Computed values

Cd2ZnTe3 (space group Imm2, #44), elements: metals
functional: r2SCAN
lowest E_f (antisite pair): 0.02 eV

Ag3BiTe3 (space group R-3, #148)
functional: HSE06
calculated direct band gap: 1.39 eV
calculated E_g^SOC: 0.68 eV
calculated direct band gap with SOC: 0.84 eV

TlAgO(SeO4) (space group C2/c, #15)
functional: r2SCAN
calculated bandgap energy: 0.81 eV

In4SnSe7 (space group Pmn21, #31)
functional: r²SCAN+rVV10
average atomic basin volume of indium from Bader analysis: 20.5 Å³
average atomic basin volume of tin from Bader analysis: 33.6 Å³
average atomic basin volume of selenium from Bader analysis: 35.4 Å³

Sc6MnGa2 (space group P-62m, #189)
functional: r2SCAN
shear elastic modulus: 44.0 GPa
E: 109 GPa
transverse contraction ratio: 0.24
ρ: 4.05 g/cc
bulk modulus: 69.6 GPa
universal anisotropy index A^U: 0.46

Sr(NO3)2 (space group Fdd2)
functional: r2SCAN
hull distance: 29 meV per atom
cohesive energy E_c: 4.30 eV atom⁻¹
ρ: 2.91 g/cc
lab value: Sr(NO3)2 (cubic, Pa-3): density = 2.986 g/cm³ (directly measured density)

RuRhAlSi (space group F-43m, #216)
functional: r2SCAN
ε_1 at 633 nm: 4.7
imaginary part of the relative permittivity at 633 nm: 15

GdAgSn (space group P63mc, #186)
functional: r²SCAN, Reuss's bound at 300 K
bulk modulus in the Reuss approximation at T = 300 K from the r2SCAN meta-GGA: 70.4 GPa

SrMgAl4 (space group P6/mmm, #191), +2% strain along [11-20], no Poisson relaxation
functional: PET-MAD-S 1.6 (machine-learned potential)
lowest zone-center optical phonon frequency (negative if imaginary): 101.7 cm^-1

Cd3S2Te (11-20) (space group P3m1, #156), t_film = 10.7 Å
functional: HISS+SOC
E_vac − E_VBM: 5.99 eV

MgSi2B12 (space group Pnma, #62)
functional: r2SCAN
hull distance: 0.0 meV per atom
cohesive energy E_c: 5.82 eV atom⁻¹
ρ: 2.48 g/cc

cadmium oxide (space group Fm-3m, #225), N_O
functional: r²SCAN with HSE06 band edges
number of unpaired electrons in the +1 charge state: 2
number of unpaired electrons in the 0 charge state: 1

Rb4Mg3H10 (space group Cmce), interstitial Mg
functional: HSE06
remark: further charges may be stable
(+2/0) charge transition level above the VBM: 2.99 eV
(+2/0) charge transition level below the CBM: 1.47 eV

Sr3IrO6 (space group P21/c, #14)
functional: r2SCAN
elastic modulus c44: 49.6 GPa
elastic modulus c55: 38.9 GPa
elastic modulus c66: 64.5 GPa
elastic modulus c15: -3.9 GPa
elastic modulus c25: 14.0 GPa
elastic modulus c35: -14.6 GPa

B6As(0001)/Ag2SeO4(001) heterojunction
functional: r²SCAN+rVV10 with HSE06 band edges
ΔE_v (film relative to the substrate): 0.274 eV
ΔE_c (film relative to the substrate): 1.63 eV

Sc3AgAl3Si2 (space group P-62m), (11-21) surface, ending in 2 Si over 2 Sc and, on the other side, ending in AgAl over Sc
functional: r2SCAN
surface energy averaged over both terminations: 1.23 J/m^2
isotropic part of the mean tensile surface stress: 2.0 N/m